Calculated properties

W2GaCuO8 in C2/c
functional: HSE
density: 7.976 g/cm³
mean nearest-neighbour distance: 1.862 Å
unit cell dimension a: 9.294 Å
unit cell dimension b: 11.48 Å
cell parameter along the c axis: 4.911 Å
conventional-cell β: 90.74 deg

amorphous Zn0.44In0.3Ga0.26O1.28
functional: r2SCAN+rVV10
remark: a learned potential made the glass
density: 6.00 g/cm³

Al3Ca2Ge in R-3m
functional: r²SCAN
density: 3.14 g/cm³
energy relative to the most stable decomposition products: 54 meV atom⁻¹
cohesive energy of the solid: 3.55 eV per atom
DOS at E_F: 0.38 per eV per atom

Pd4AuSc in F-43m
functional: GGA-PBEsol
density: 11.39 g/cm³
mean nearest-neighbour distance: 2.727 Å
unit cell dimension a: 7.301 Å
average distance from the Sc site to its 16 nearest neighbors: 3.061 Å

TiAlS3 in P6_3/mmc
functional: r2SCAN+rVV10
density: 2.93 g/cm³
energy relative to the most stable decomposition products: 81 meV atom⁻¹
cohesive energy of the solid: 4.96 eV per atom
DOS at E_F: 0.27 per eV per atom

Ti4ZnBi2 in I4/mcm
functional: r²SCAN
density: 7.92 g/cm³
energy relative to the most stable decomposition products: -10 meV atom⁻¹
cohesive energy of the solid: 3.81 eV per atom
DOS at E_F: 0.62 per eV per atom

CuNi2C2 in P-3m1
functional: r²SCAN
density: 7.11 g/cm³
energy relative to the most stable decomposition products: 152 meV atom⁻¹
cohesive energy of the solid: 5.53 eV per atom
DOS at E_F: 0.70 per eV per atom

amorphous Al0.64Ti0.16Hf0.13La0.07O1.645
functional: r2SCAN+rVV10
remark: a learned potential made the glass
density: 4.656 g/cm³
Young's modulus of elasticity: 146.735 GPa
mean coordination of the cations: 5.281
average bond length: 1.963 Å
formation energy per atom: -3.353 eV per atom

Sn8CSi in I-4
functional: r²SCAN
density: 5.695 g/cm³
mean nearest-neighbour distance: 2.415 Å
unit cell dimension a: 9.665 Å
cell parameter along the c axis: 6.180 Å
average distance from the C site to its 4 nearest neighbors: 2.232 Å

HgCd5STe5 in P3m1
functional: r²SCAN
density: 5.904 g/cm³
mean nearest-neighbour distance: 2.763 Å
unit cell dimension a: 4.561 Å
cell parameter along the c axis: 22.36 Å
average distance from the Hg site to its 4 nearest neighbors: 2.827 Å

TiTm2O5 in Cmcm
functional: r²SCAN
density: 6.93 g/cm³
energy relative to the most stable decomposition products: 80 meV atom⁻¹

YAs in P-6m2
functional: r²SCAN
density: 5.34 g/cm³
energy relative to the most stable decomposition products: 336 meV atom⁻¹
DOS at E_F: 0.03 per eV per atom
experimental value: YAs (phase not stated): density = 5.59 g/cm³ (cubic)

Ca2Y3N4 in R-3m
functional: r²SCAN
density: 4.25 g/cm³
energy relative to the most stable decomposition products: 9 meV atom⁻¹
cohesive energy of the solid: 5.56 eV per atom
DOS at E_F: 0.08 per eV per atom

In20As11N9 in P2_1, no spin
functional: r2SCAN+rVV10
density: 6.13 g/cm³
cohesive energy of the solid: 3.45 eV per atom
DOS at E_F: 0.005 per eV per atom

RhSbO6Te in P1
functional: r2SCAN+rVV10
density: 6.12 g/cm³
energy relative to the most stable decomposition products: 118 meV atom⁻¹
cohesive energy of the solid: 4.30 eV per atom

KZn2(HPO4)(PO4) in P-1
functional: r²SCAN
density: 3.00 g/cm³
energy relative to the most stable decomposition products: -5 meV atom⁻¹
cohesive energy of the solid: 4.69 eV per atom

SmNbO4 in C2/c
functional: r²SCAN
density: 6.57 g/cm³
energy relative to the most stable decomposition products: -125 meV atom⁻¹

BaSiTeO6 in P312
functional: r²SCAN
density: 5.14 g/cm³
energy relative to the most stable decomposition products: 18 meV atom⁻¹
cohesive energy of the solid: 5.18 eV per atom

WTeSe in C2/m
functional: r2SCAN+rVV10
density: 9.03 g/cm³
energy relative to the most stable decomposition products: 16 meV atom⁻¹
cohesive energy of the solid: 4.88 eV per atom
DOS at E_F: 0.23 per eV per atom

Ag2MgCa8 in Immm
functional: r²SCAN
remark: elastically unstable
density: 2.37 g/cm³

ordered Zn0.2Cd0.8S0.2Se0.2Te0.6 in Cm
functional: r²SCAN
density: 5.542 g/cm³
mean nearest-neighbour distance: 2.613 Å
unit cell dimension a: 14.69 Å
unit cell dimension b: 4.391 Å
cell parameter along the c axis: 10.82 Å
conventional-cell β: 120.0 deg

Sr3ZrF10 in Cmcm
functional: r²SCAN
density: 4.67 g/cm³

OsSc6Te2 in P-62m
functional: r2SCAN+rVV10
density: 6.00 g/cm³
energy relative to the most stable decomposition products: -9 meV atom⁻¹
cohesive energy of the solid: 5.08 eV per atom
DOS at E_F: 0.84 per eV per atom

InAs3Se6 in P2_1/m
functional: r2SCAN+rVV10
density: 5.34 g/cm³
energy relative to the most stable decomposition products: 23 meV atom⁻¹
cohesive energy of the solid: 3.05 eV per atom

amorphous Ta64Al19Hf17 oxide
functional: r2SCAN+rVV10
remark: a learned potential made the glass
density: 7.353 g/cm³
Young's modulus of elasticity: 109.219 GPa
mean coordination of the cations: 5.606
average bond length: 1.973 Å
formation energy per atom: -3.156 eV per atom

AlIn3N3Sb in P3m1
functional: r²SCAN
density: 6.058 g/cm³
mean nearest-neighbour distance: 2.145 Å
unit cell dimension a: 3.343 Å
cell parameter along the c axis: 15.16 Å
average distance from the Sb site to its 4 nearest neighbors: 3.225 Å

Ca16Si7PoO32 in Pm
functional: PBE0
density: 3.30 g/cm³
energy relative to the most stable decomposition products: 24 meV atom⁻¹

In4Pt2Ba in Pnma
functional: r²SCAN
density: 9.62 g/cm³
energy relative to the most stable decomposition products: 7 meV atom⁻¹
cohesive energy of the solid: 3.99 eV per atom
DOS at E_F: 0.37 per eV per atom

Be4TeSe3 in P3m1
functional: r2SCAN+rVV10
density: 4.52 g/cm³
energy relative to the most stable decomposition products: 44 meV atom⁻¹
cohesive energy of the solid: 4.05 eV per atom

Zn2RhBa in R-3m
functional: r²SCAN
density: 6.564 g/cm³
mean nearest-neighbour distance: 2.737 Å
unit cell dimension a: 4.352 Å
cell parameter along the c axis: 17.17 Å
average distance from the Zn site to its 6 nearest neighbors: 2.605 Å

NiZn3Te5 in P3
functional: r2SCAN+rVV10
density: 6.18 g/cm³
energy relative to the most stable decomposition products: 39 meV atom⁻¹
cohesive energy of the solid: 2.90 eV per atom
DOS at E_F: 0.19 per eV per atom

Cr3Lu9Sb4O28 in P2
functional: r2SCAN+U
density: 8.40 g/cm³
energy relative to the most stable decomposition products: 19 meV atom⁻¹